1. PdAuSnSb (space group P3m1): PW91 density of states N(E) averaged over approximately EF ± 0.2 eV 0.415 states/eV per atom, avg. Fermi velocity vF 8.489 10⁵ m/s
2. full-Heusler GaNi2Zr: SCAN density of states N(E) averaged over approximately EF ± 0.2 eV 0.745 states/eV per atom, avg. Fermi velocity vF 3.384 10⁵ m/s
3. NiRuGe2 (space group #4), (001)-oriented surface, thickness t = 14.2 Å: DFT-PBEsol density of states N(E) averaged over approximately EF ± 0.2 eV 0.534 states/eV per atom
4. Cu2AlTi (space group #99), same cell size and shape as TiCoCu2: DFT-PBEsol density of states N(E) averaged over approximately EF ± 0.2 eV 0.536 states/eV per atom, avg. Fermi velocity vF 3.605 10⁵ m/s, ħω_p (directional average) 4.144 eV, intraband plasma frequency ωp (E ∥ ab) 4.296 eV, unscreened plasma frequency along c 3.820 eV, ρ × λ (directional average) 11.55 10⁻¹⁶ Ω m²
5. Ta2NbC3 (space group #139), same cell size and shape as ZrTa2C3: RPBE density of states N(E) averaged over approximately EF ± 0.2 eV 0.308 states/eV per atom
6. hexagonal ReB2 (space group #194): r²SCAN+SOC density of states N(E) averaged over approximately EF ± 0.2 eV 0.203 states/eV per atom
7. GaAlAs2 (space group R-3m): DFT-PBE density of states N(E) averaged over approximately EF ± 0.2 eV 0.502 states/eV per atom, avg. Fermi velocity vF 7.282 10⁵ m/s
8. Pd2CoFe2 (space group #107), same cell size and shape as Fe2CoNi2: DFT-r2SCAN density of states N(E) averaged over approximately EF ± 0.2 eV 0.692 states/eV per atom, spin polarisation in the vicinity of the Fermi level -71.03 %, maximum atom-resolved spin moment 3.179 Bohr magnetons